Calculated properties

Compound	Space group	Functional	O K-edge linear dichroism [Mb]	BSE core-exciton binding energy of the first O K-edge peak [eV]
La2O2(SO4)	C2/c	BSE on r2SCAN	1.86	1.1